Computed values

formula	space group	method	result
In5Sn2	C2/m	r2SCAN meta-GGA	minimum In–Sn interatomic distance 3.10 Å; minimum In–In interatomic distance 3.13 Å
Sc₄Pd₅Ag	No. 123	r2SCAN meta-GGA	minimum Sc–Pd interatomic distance 2.75 Å; minimum Pd–Ag interatomic distance 2.82 Å
Rh₄SnSb₃	No. 6	r2SCAN meta-GGA	minimum Rh–Sb interatomic distance 2.59 Å; minimum Rh–Sn interatomic distance 2.63 Å
Cr2C	Pnma	r2SCAN meta-GGA	minimum Cr–C interatomic distance 2.06 Å